Within HSE06 hybrid DFT, AgTeS2O8 [C2/m] is found to have a computed bandgap energy of 2.12 eV.